First-principles data

At the r2SCAN level, CaCuGe$_{2}$Ir (I$\bar{4}$m2, no. 119) shows a lightness (L*) of 68, an a* coordinate in CIELAB color space of 18, a b* coordinate in CIELAB colour space of 7 and a chroma C* of 19.
According to r2SCAN+rVV10, BaGePd$_{2}$Se$_{4}$ (I$\bar{4}$2m, no. 121) has a lightness (L*) of 61, an a* coordinate in CIELAB color space of -2, a b* coordinate in CIELAB colour space of 10 and a chroma C* of 10.
According to r2SCAN, AgBa$_{2}$Ge$_{4}$Mg$_{3}$ (P$\bar{4}$m2, no. 115) has a lightness (L*) of 66, an a* coordinate in CIELAB color space of -1, a b* coordinate in CIELAB colour space of -11 and a chroma C* of 11.
At the r2SCAN level, Ag$_{2}$LaSn$_{2}$ (C2/m, no. 12) shows a lightness (L*) of 78, an a* coordinate in CIELAB color space of 1, a b* coordinate in CIELAB colour space of 0.00 and a chroma C* of 1.
At the r2SCAN+rVV10 level, As$_{4}$Ba$_{3}$Pt$_{2}$ (C2/m, no. 12) shows a lightness (L*) of 70, an a* coordinate in CIELAB color space of 3, a b* coordinate in CIELAB colour space of 2 and a chroma C* of 3.
According to r2SCAN, BaMg$_{4}$ (I4/mmm, no. 139) has a lightness (L*) of 88, an a* coordinate in CIELAB color space of 1, a b* coordinate in CIELAB colour space of 1 and a chroma C* of 1.
At the r2SCAN level, Ca2LaMg2In2 (R-3m) shows a lightness (L*) of 77, an a* coordinate in CIELAB color space of -2, a b* coordinate in CIELAB colour space of 3 and a chroma C* of 4.
At the r2SCAN level, CaScSe$_{2}$ (R$\bar{3}$m, no. 166) shows a lightness (L*) of 39, an a* coordinate in CIELAB color space of 6, a b* coordinate in CIELAB colour space of -4 and a chroma C* of 7.
At the r2SCAN level, LaNi3PdGa (P2/m) shows a lightness (L*) of 82, an a* coordinate in CIELAB color space of 1, a b* coordinate in CIELAB colour space of 4 and a chroma C* of 4.
According to r2SCAN, B$_{4}$C$_{3}$Ni$_{4}$Y$_{3}$ (I4/mmm, no. 139) has a lightness (L*) of 76, an a* coordinate in CIELAB color space of 2, a b* coordinate in CIELAB colour space of -1 and a chroma C* of 2.
According to r2SCAN, Ga$_{2}$Pd$_{8}$Si (C2/m, no. 12) has a lightness (L*) of 80, an a* coordinate in CIELAB color space of -1, a b* coordinate in CIELAB colour space of 6 and a chroma C* of 6.
At the r2SCAN level, InOY$_{3}$ (I4/mmm, no. 139) shows a lightness (L*) of 75, an a* coordinate in CIELAB color space of 4, a b* coordinate in CIELAB colour space of 9 and a chroma C* of 10.